DFT results

## HfTaVO₆ (hafnium tantalum vanadium oxide) (#102)
r2SCAN+U results
phonon cutoff frequency: 838 cm-1
mean phonon frequency: 362 cm-1
Debye temperature from the mean lattice vibrational frequency: 695 K
largest gap in the phonon spectrum: 28 cm-1
zero-point energy correction: 67.4 meV per atom
specific heat at constant volume at 298 K: 0.337 J/g·K

## L10 AuCu (#123), tungsten on the copper site (WCu), 1 out of 16
r2SCAN+SOC results
average DOS within approximately ±0.4 eV of the Fermi level: 0.363 states/eV per atom

## KSe3 (C2), electrons
r2SCAN with spin–orbit coupling results
remark: The undoped crystal's own electrons and holes change the coefficient by 10 μV/K or more up to 10¹⁸ per cm³ at 600 K and up to 10¹⁹ at 900 K, and the second set's often at heavier doping and lower temperature too. Those values hang on the gap, and on giving electrons and holes the same relaxation time. r2SCAN usually makes a gap too narrow. HSE06 gives these bands a gap of 1.12 eV
maximum PF/τ at 300 K with a Seebeck coefficient of at least 100 μV/K in magnitude: 12 ×10¹⁰ W/(m K² s)

## PdSbSe4 (C2/m)
r2SCAN+rVV10 results
worst-axis ρ0λ: 31.5 ×10⁻¹⁶ Ω m²

## Sm₂CoPdO₆ (samarium cobalt palladium oxide) (#14)
r2SCAN+U results
average partial charge on samarium by Bader partitioning: 2.21 e
average partial charge on cobalt by Bader partitioning: 1.43 e
average partial charge on palladium by Bader partitioning: 1.39 e
average partial charge on oxygen by Bader partitioning: -1.21 e

## BaNbSbO6 (P312)
r2SCAN results
crystallographic density Dx: 5.234 g/cc
⟨dNN⟩: 2.074 Å
a: 5.371 Å
length of lattice vector c: 5.690 Å
⟨dNN⟩ (Nb site, 6-fold coordination): 1.999 Å

## Hf₅Al₃N (hafnium aluminum nitride) (#193), neutral nitrogen-site vacancy (VN), nitrogen-rich environment
r2SCAN results
defect formation energy (no ionic relaxation): 4.03 eV

## MgMoF₆ (magnesium molybdenum fluoride) (#225)
TASK results
average DOS within approximately ±0.2 eV of the Fermi level: 0.898 states/eV per atom
spin polarisation of the electronic states near the Fermi level: 100 %
max. atomic spin moment ms: 1.872 μB

## Li2CdSiS4 (I-4)
r2SCAN results
electron effective mass in the ab plane: 0.38 m0
electron mass parallel to the c-axis: 0.45 m0

## ScTiSb (scandium titanium antimonide) (#139)
r2SCAN results
density of states at the Fermi level: 0.67 per eV per atom

## Ti3Ni4Al2 (P-3m1)
r2SCAN results
principal EFG component Vzz at the Al site: -0.86 ×10²¹ V/m²
electric field gradient asymmetry η at the aluminum nucleus: 0.00
Al quadrupolar coupling magnitude: 3.05 MHz
highest NQR transition frequency for Al: 0.914 MHz

## NdSiSe₃ (#14)
the Bethe-Salpeter equation (on r2SCAN's bands) results
lowest singlet exciton binding energy from the Bethe–Salpeter equation: 0.209 eV
singlet–triplet exchange splitting of the lowest exciton: 29.7 meV
energy of the first non-dark singlet exciton relative to the lowest singlet: 13 meV

## TlMnInCl₄ (thallium manganese indium chloride) (#11)
r2SCAN+U+rVV10 results
average partial charge on thallium by Bader partitioning: 0.76 e
average partial charge on manganese by Bader partitioning: 1.37 e
average partial charge on indium by Bader partitioning: 0.82 e
average partial charge on chlorine by Bader partitioning: -0.74 e

## MgIn₂O₄ (magnesium indium oxide) (#74)
r2SCAN results
44 component of the elastic stiffness tensor in Voigt notation: 85.9 GPa
55 component of the elastic stiffness tensor in Voigt notation: 78.6 GPa
66 component of the elastic stiffness tensor in Voigt notation: 35.8 GPa

## La-Sc-Ir-Ga compound LaScIr₂Ga₂ (#164)
r2SCAN results
average partial charge on lanthanum by Bader partitioning: 1.61 e
average partial charge on scandium by Bader partitioning: 1.60 e
average partial charge on iridium by Bader partitioning: -1.69 e
average partial charge on gallium by Bader partitioning: 0.09 e

## Li₄PbMnO₆ (lithium lead manganese oxide) (#5)
r2SCAN+U shifted to the HSE06 gap results
n(589 nm, E ⊥ ab): 2.11
a-axis refractive index at 589 nm: 2.23
index of refraction along b at a wavelength of 589 nm: 2.26

## Fd-3m Si(110) on Fd-3m La2Zr2O7(110)
r2SCAN+rVV10 with HSE06 band edges results
VBO (Si − La₂Zr₂O₇): 3.33 eV
CBO (Si − La₂Zr₂O₇): -1.10 eV

## Cr₂N (chromium nitride) (#162), aluminum dissolved at low concentration
r2SCAN results
remark: it replaces Cr; with a chemical potential of 0.0 eV for the replaced atom
heat of solution with respect to the pure elemental solute: 0.11 eV

## Sc-Ni-Tl compound Sc₂Ni₂Tl (#127)
r2SCAN results
bulk elastic modulus: 105 GPa

## B3 MgSe
a thermal average over PBEsol's bands (fitted to HSE06's) results
conduction-band conductivity mass m*σ based on HSE06 band energies: 0.218 m0

## Zn₃BeO₄ (zinc beryllium oxide) (#121)
r2SCAN results
mean Zn Bader volume: 10.1 Å3
mean Be Bader volume: 1.4 Å3
mean O Bader volume: 12.7 Å3

## Fr₂NaTmCl₆ (francium sodium thulium chloride) (#225)
r2SCAN+rVV10 results
remark: 4f levels left out
calculated direct gap Eg^dir: 5.90 eV
calculated SOC-corrected band gap: 5.80 eV
calculated smallest direct gap including spin–orbit coupling (SOC): 5.80 eV

## amorphous Hf76Zr17Y7 oxynitride with 47% N
r2SCAN with HSE06's shift results
remark: a learned potential made the glass
calculated Tauc gap energy ET: 3.129 eV
refractive index at a wavelength of 633 nm: 2.478

## Sc-Mn-Cu compound Sc₆MnCu₅ (#71)
r2SCAN results
enthalpy of formation: -0.2 eV per atom